Computed values

When orthorhombic gallium monoxide (GaO) (space group Pnnm, orthorhombic) is calculated with r2SCAN+rVV10 with independent particles and HSE06's gap, the ion-clamped dielectric constant within the independent-particle approximation (IPA) is 3.92, the Abbe coefficient is 15.3, the polarization anisotropy of the absorption onset is 2.04 eV, the maximum theoretical power conversion efficiency (PCE) of a solar absorber layer 500 nm thick is 5.0 % and the linear absorption coefficient at a wavelength of 589 nm is 0.00 per μm.
We ran r2SCANh on rhombohedral K3NaN4O12 (space group R3, rhombohedral) and found that its calculated minimum direct energy gap is 3.64 eV, its ρ is 2.22 g cm⁻³ and its energy relative to the most stable decomposition products is 8 meV atom⁻¹.
When ZrNbO4 (space group P-4m2) (-1.5% biaxial strain in the (001) plane) is calculated with PBEsol, the ΔE vs. the undeformed cell is 9.486 meV atom⁻¹ and the average in-plane stress (tensile positive) is -9.209 GPa.
As measured, YPd3 (Pm-3m) has a band gap of 0 eV (a metal, no gap). We ran PBE on L12 YPd3 (space group Pm-3m) and found that its calculated bandgap is 0.00 eV.